- MgPd6V (P4/mmm, tetragonal): DFT-r2SCAN shear modulus 62.6 GPa, modulus of elasticity 166 GPa, Poisson's ratio (μ) 0.33, density 10 g/cm3, B 161 GPa, A^U 1.5
- BaRu2Si2 (Fddd): DFT-r2SCAN shear modulus 49.3 GPa, modulus of elasticity 129 GPa, Poisson's ratio (μ) 0.31, density 6.46 g/cm3, B 113 GPa, A^U 0.76
- CaCu2O6Sr3 (Cm, monoclinic): DFT-r2SCAN shear modulus 62.3 GPa, modulus of elasticity 158 GPa, Poisson's ratio (μ) 0.26, density 5.21 g/cm3, B 109 GPa, A^U 0.38
- F4FeZn (Cmmm, orthorhombic): r2SCAN+U shear modulus 35.3 GPa, modulus of elasticity 96.2 GPa, Poisson's ratio (μ) 0.36, density 4.60 g/cm3, B 115 GPa, A^U 2.1
- TiMnAs2 (P-3m1): DFT-r2SCAN shear modulus 62.8 GPa, modulus of elasticity 153 GPa, Poisson's ratio (μ) 0.22, density 6.02 g/cm3, B 89.8 GPa, A^U 0.40
- Hf3N4Sc (Pm-3m, cubic): DFT-r2SCAN shear modulus 184 GPa, modulus of elasticity 449 GPa, Poisson's ratio (μ) 0.22, density 11.5 g/cm3, B 268 GPa, A^U 0.15
- AsK2Tl (P2_1/m, monoclinic): r2SCAN+rVV10 shear modulus 9.8 GPa, modulus of elasticity 24.9 GPa, Poisson's ratio (μ) 0.27, density 4.29 g/cm3, B 17.3 GPa, A^U 1.1
- perovskite H3MgNa: DFT-r2SCAN shear modulus 20 GPa, modulus of elasticity 49 GPa
- BaO6Ru2 (P-31m, trigonal): DFT-r2SCAN shear modulus 37.6 GPa, modulus of elasticity 100 GPa, Poisson's ratio (μ) 0.33, density 5.38 g/cm3, B 90.4 GPa, A^U 1.2
- AgPbF4 (I4/mcm): DFT-r2SCAN shear modulus 20.2 GPa, modulus of elasticity 55.1 GPa, Poisson's ratio (μ) 0.36, density 6.83 g/cm3, B 66.1 GPa, A^U 0.14
- La3PtRh (P2_1/m, monoclinic): DFT-r2SCAN shear modulus 17.7 GPa, modulus of elasticity 48.1 GPa, Poisson's ratio (μ) 0.36, density 8.06 g/cm3, B 57.0 GPa, A^U 0.49
- BaO10P2V2 (P2_1/c, monoclinic): r2SCAN+U shear modulus 31.1 GPa, modulus of elasticity 82.5 GPa, Poisson's ratio (μ) 0.33, density 3.90 g/cm3, B 77.4 GPa, A^U 1.5
- ScTe2 (Immm, orthorhombic): r2SCAN+U+rVV10 shear modulus 29 GPa, modulus of elasticity 74 GPa
- PtRh2Sc (P4/mmm, tetragonal): DFT-r2SCAN shear modulus 107 GPa, modulus of elasticity 275 GPa, Poisson's ratio (μ) 0.28, density 12.3 g/cm3, B 211 GPa, A^U 0.47
- Co2Ga2Mg (P4/m, tetragonal): DFT-r2SCAN shear modulus 70.6 GPa, modulus of elasticity 176 GPa, Poisson's ratio (μ) 0.25, density 6.93 g/cm3, B 116 GPa, A^U 0.47
- CuGaRuZn (Pmmm, orthorhombic): DFT-r2SCAN shear modulus 70.5 GPa, modulus of elasticity 187 GPa, Poisson's ratio (μ) 0.32, density 9.51 g/cm3, B 177 GPa, A^U 2.1